First-principles data

compound & space group & theory & result \\
\hline
Zn$_{4}$SeTe$_{3}$ & #8 & r2SCAN & unit cell volume 430.1 Å³; number of atoms in the cell 16 \\
thortveitite-type In2Ge2O7 & C2/m & r²SCAN+rVV10 & volume of the unit cell (22 atoms) 283.0 Å³; volume per atom 12.86 Å³ \\
K2SCl6 & Fm-3m & PBEsol & unit cell volume (Z = 4) 898.7 Å³ \\
Zn8Se2Te5S & Pm & PBE & unit cell volume 425.4 Å³; number of formula units Z 1; volume per atom 26.59 Å³ \\
Y3PbC & Pm-3m & PBEsol & unit cell volume (5 atoms) 114.5 Å³ \\
CuBe$_{2}$GaTe$_{4}$ & #121 & r²SCAN+rVV10 & conventional cell volume 393.6 Å³; number of atoms in the cell 16 \\
Na$_{3}$AlTa$_{2}$O$_{8}$ & #26 & r2SCAN & volume of the unit cell (28 atoms) 332.1 Å³ \\
TaMoSi$_{2}$C$_{4}$ & #156 & PBEsol & cell volume 93.83 Å³; number of atoms in the cell 8 \\
Li2Tl3VF9 & Pmc21 & PBE+U & volume of the conventional unit cell (Z = 2) 504.0 Å³; volume per atom 16.80 Å³ \\
Na$_{2}$PbF$_{2}$I$_{4}$ & #139 & HSE06 & conventional cell volume (Z = 2) 581.0 Å³ \\
Y3PdAl5 & P-62m & rSCAN & cell volume V 185.1 Å³; number of atoms in the cell 9 \\
Lu9ZnGa2 & Cmmm & PBEsol & volume of the conventional unit cell 580.5 Å³; number of atoms in the cell 24 \\
C$_{10}$H$_{8}$N$_{6}$Se$_{2}$Zn & #15 & r²SCAN+rVV10 & cell volume V 1401 Å³; number of formula units Z 4 \\
Co8FeS8 & Fm-3m & r2SCAN & unit cell volume 910.5 Å³; number of atoms in the cell 68 \\
SrTaNO$_{2}$ & #99 & SevenNet-l3i5 (machine-learned potential) & unit cell volume (5 atoms) 68.58 Å³; volume per atom 13.72 Å³ \\
KVBr4Cl2 & I-4m2 & r2SCAN & unit cell volume 501.4 Å³; number of formula units Z 2 \\